Calculated properties

We ran HSE06 on AgCuF3 (P6_3/mmc, no. 194) and found that its maximum absolute local magnetic moment on Cu (atomic-sphere integration) is 0.79 Bohr magnetons.
We ran HSE06 on copper(II) hydrogen sulfate (Cu(HSO4)2) (P2_1/c, no. 14) and found that its maximum absolute local magnetic moment on Cu (atomic-sphere integration) is 0.81 Bohr magnetons.
When Ra3Ta2VO9 (P-3m1, no. 164) is calculated with HSE06, the maximum absolute local magnetic moment on V (atomic-sphere integration) is 2.22 Bohr magnetons.
We ran HSE06 on Zn9Mn3(PO4)8 (P-1, no. 2) and found that its maximum absolute local magnetic moment on Mn (atomic-sphere integration) is 4.24 Bohr magnetons.
We ran HSE06 on KCuBr3 (P2_1/c, no. 14) and found that its maximum absolute local magnetic moment on Cu (atomic-sphere integration) is 0.57 Bohr magnetons.
We ran HSE06 on Na2LiCrCl6 (R3, no. 146) and found that its maximum absolute local magnetic moment on Cr (atomic-sphere integration) is 2.78 Bohr magnetons.
We ran HSE06 on Na2CuVF7 (Pnma, no. 62) and found that its maximum absolute local magnetic moment on V (atomic-sphere integration) is 1.53 Bohr magnetons and its maximum absolute local magnetic moment on Cu (atomic-sphere integration) is 0.83 Bohr magnetons.
When PbMnF6 (Fm-3m, no. 225) is calculated with HSE06, the maximum absolute local magnetic moment on Mn (atomic-sphere integration) is 2.57 Bohr magnetons.
We ran HSE06 on Tl2Cu2AuBr6 (P-1, no. 2) and found that its maximum absolute local magnetic moment on Au (atomic-sphere integration) is 0.31 Bohr magnetons.
When K3Ag2NiCl9 (P-3m1, no. 164) is calculated with HSE06, the maximum absolute local magnetic moment on Ni (atomic-sphere integration) is 1.59 Bohr magnetons.
When BiMnOsO6 (P42nm) is calculated with HSE06, the maximum absolute local magnetic moment on Mn (atomic-sphere integration) is 4.11 Bohr magnetons and the maximum absolute local magnetic moment on Os (atomic-sphere integration) is 0.65 Bohr magnetons.
We ran HSE06 on Ba3CrTa2O9 (C2/m, no. 12) and found that its maximum absolute local magnetic moment on Cr (atomic-sphere integration) is 3.11 Bohr magnetons.
We ran HSE06 on Bi4CoFe3O12 (P1, no. 1) and found that its maximum absolute local magnetic moment on Fe (atomic-sphere integration) is 3.81 Bohr magnetons, its maximum absolute local magnetic moment on Co (atomic-sphere integration) is 2.82 Bohr magnetons and its maximum absolute local magnetic moment on O (atomic-sphere integration) is 0.36 Bohr magnetons.
We ran HSE06 on FePdIrO6 (P-31c, no. 163) and found that its maximum absolute local magnetic moment on Fe (atomic-sphere integration) is 3.90 Bohr magnetons, its maximum absolute local magnetic moment on Ir (atomic-sphere integration) is 0.81 Bohr magnetons and its maximum absolute local magnetic moment on Pd (atomic-sphere integration) is 0.26 Bohr magnetons.
When V2MoS6 (C2/m, no. 12) is calculated with HSE06, the maximum absolute local magnetic moment on V (atomic-sphere integration) is 0.93 Bohr magnetons.
When CsMnPuF6 (P312) is calculated with HSE06, the maximum absolute local magnetic moment on Pu (atomic-sphere integration) is 4.38 Bohr magnetons and the maximum absolute local magnetic moment on Mn (atomic-sphere integration) is 4.28 Bohr magnetons.
We ran HSE06 on MgMnO(PO4) (Cc, no. 9) and found that its maximum absolute local magnetic moment on Mn (atomic-sphere integration) is 3.29 Bohr magnetons.
When BiCu2O2(PO4) (Pnma, no. 62) is calculated with HSE06, the maximum absolute local magnetic moment on Cu (atomic-sphere integration) is 0.75 Bohr magnetons and the maximum absolute local magnetic moment on O (atomic-sphere integration) is 0.14 Bohr magnetons.
When Ag2CrF6 (P-1, no. 2) is calculated with HSE06, the maximum absolute local magnetic moment on Cr (atomic-sphere integration) is 1.70 Bohr magnetons.
When MnTiV4O12 (C2, no. 5) is calculated with HSE06, the maximum absolute local magnetic moment on Mn (atomic-sphere integration) is 4.18 Bohr magnetons and the maximum absolute local magnetic moment on V (atomic-sphere integration) is 0.72 Bohr magnetons.
We ran HSE06 on K2Mo(BO3)2 (P-1) and found that its maximum absolute local magnetic moment on Mo (atomic-sphere integration) is 1.11 Bohr magnetons.
We ran HSE06 on K3Na3FeCl8 (C2/m, no. 12) and found that its maximum absolute local magnetic moment on Fe (atomic-sphere integration) is 3.65 Bohr magnetons.
When CuPdPtS4 (Imma, no. 74) is calculated with HSE06, the maximum absolute local magnetic moment on Pd (atomic-sphere integration) is 0.41 Bohr magnetons and the maximum absolute local magnetic moment on S (atomic-sphere integration) is 0.13 Bohr magnetons.
When PdCrF6 (R-3, no. 148) is calculated with HSE06, the maximum absolute local magnetic moment on Cr (atomic-sphere integration) is 2.35 Bohr magnetons and the maximum absolute local magnetic moment on Pd (atomic-sphere integration) is 0.63 Bohr magnetons.